Calculated properties

formula; symmetry; system; method; result
strontium magnesium tin nitride SrMg3SnN4; Cm; (001) plane strained biaxially by +2.25%, remaining dimensions unchanged; DFT (PBEsol); lowest zone-centre optic mode frequency (negative when imaginary) 47.35 cm^-1
intermetallic Ti4MnCo3; P4/mmm; -; DFT (r2SCAN); K_0 168 GPa